Simulation summary

crystal  space group  method  result
Br6 Pa1 Sr1  C2/c  r2SCAN+rVV10  cell volume (32 atoms) 1222 Å³
Ga2 Ir2 Mg1 Y1  P-3m1  r²SCAN  unit cell volume 105.6 Å³; number of formula units Z 1
Hg1 Sb1 Te2  P-6m2  GGA-PBE  volume of the conventional unit cell 152.8 Å³; number of formula units Z 1; volume per atom 38.21 Å³
Ag1 Bi1 P2 Se6  R-3  r2SCAN+D3  volume of the conventional unit cell (hexagonal axes, Z = 6) 1537 Å³; volume per atom 25.61 Å³